Simulation summary

When SrFeO2 [P4/mmm, No. 123] is calculated with DFT (PBEsol), the conventional cell volume (4 atoms) is 51.51 Å³ and the volume per atom is 12.88 Å³.

When MgIn2ZnSn2 [Ibam] is calculated with PET-OMat-S (machine-learned potential), the conventional cell volume is 619.2 Å³, the number of formula units Z is 4 and the volume per atom is 25.80 Å³.

We ran PET-MAD-S 1.6+D3(BJ) (machine-learned potential) on Al3P2As [Imm2, No. 44] and found that its conventional cell volume (12 atoms) is 251.8 Å³ and its volume per atom is 20.98 Å³.

We ran PET-OMat-S (machine-learned potential) on CuPdNiZn [F-43m, No. 216] and found that its conventional cell volume is 205.8 Å³ and its number of formula units Z is 4.

We ran r2SCAN+rVV10 on ZrNBr [I-4m2] and found that its conventional cell volume (12 atoms) is 257.5 Å³.

We ran optB88-vdW on Nb2PtPd3 [Pmm2] and found that its conventional cell volume is 95.43 Å³, its number of formula units Z is 1 and its volume per atom is 15.91 Å³.

We ran DFT (r2SCAN) on Ga2Te5 [I4/m, No. 87] and found that its conventional cell volume (14 atoms) is 458.2 Å³ and its volume per atom is 32.73 Å³.

When WPtNi2Ge2 [P4mm, No. 99] is calculated with PET-OMat-S (machine-learned potential), the conventional cell volume is 83.77 Å³, the number of formula units Z is 1 and the volume per atom is 13.96 Å³.

We ran rVV10 on Sn2PtS3Te3 [P3m1, No. 156] and found that its conventional cell volume (9 atoms) is 234.8 Å³ and its volume per atom is 26.09 Å³.

When Pd16AgAu [C2/m] is calculated with EAM (force field), the conventional cell volume is 538.0 Å³ and the number of atoms in the cell is 36.

We ran r2SCAN+rVV10 on Tl2BiGaO4 [Pmn21] and found that its conventional cell volume is 302.7 Å³ and its number of atoms in the cell is 16.

When Rb2SiCl6 [Fm-3m, No. 225] is calculated with r2SCAN+rVV10, the conventional cell volume (Z = 4) is 922.0 Å³ and the volume per atom is 25.61 Å³.

When InGaSb2 [P3m1, No. 156] is calculated with MACE-MPA-0 (machine-learned potential), the conventional cell volume (12 atoms) is 395.4 Å³.

When MgBeC [F-43m, No. 216] is calculated with DFT (PBEsol), the conventional cell volume (Z = 4) is 118.6 Å³ and the volume per atom is 9.883 Å³.

When GeSi4C5 [R3m, No. 160] is calculated with DFT (PBEsol), the conventional cell volume (hexagonal axes) is 321.7 Å³, the number of formula units Z is 3 and the volume per atom is 10.72 Å³.

We ran DFT (r2SCAN) on Mn2Co3Si8 [P4/mmm, No. 123] and found that its conventional cell volume (13 atoms) is 153.1 Å³.

We ran DFT (r2SCAN) on rhombohedral Al4C3 [R-3m, No. 166] and found that its conventional cell volume (hexagonal axes, 21 atoms) is 240.0 Å³.

We ran PET-OMat-S+D3(BJ) (machine-learned potential) on YGaN2 [I41/amd, No. 141] and found that its conventional cell volume (Z = 4) is 197.4 Å³.

We ran DFT (LDA) on ferroelectric LiTaO3 and found that its conventional cell volume (hexagonal axes, 30 atoms) is 306.6 Å³.

We ran DFT (r2SCAN) on CaCu5In [R-3m, No. 166] and found that its conventional cell volume (hexagonal axes, Z = 6) is 649.7 Å³.

When RbNaCu4Cl4I2 [Pm, No. 6] is calculated with PET-MAD-S 1.6 (machine-learned potential), the conventional cell volume (12 atoms) is 310.3 Å³.

We ran DFT (r2SCAN) on Sr5ZnNb36O96 [Pm, No. 6] and found that its conventional cell volume is 1800 Å³ and its number of atoms in the cell is 138.

We ran MACE-MPA-0 (machine-learned potential) on PdNiBi [P-62m, No. 189] and found that its conventional cell volume (Z = 3) is 163.9 Å³ and its volume per atom is 18.21 Å³.

We ran PBE+U on Ca3RhFeO6 [R-3c, No. 167] and found that its conventional cell volume (hexagonal axes, Z = 6) is 801.9 Å³ and its volume per atom is 12.15 Å³.